DFT results

r2SCAN gives Sr5Ir3O12 (space group P-62m) a net spin moment of 0.1 μB/atom.

HSE06 + spin-orbit coupling predicts that GaAs/In0.25Al0.75As on GaAs(001) has a ΔE_c (In0.25Al0.75As relative to GaAs) of 0.174 eV, a ΔE_v (GaAs relative to In0.25Al0.75As) of 0.312 eV, a calculated energy gap of GaAs of 1.30 eV and a calculated energy gap of In0.25Al0.75As of 1.79 eV.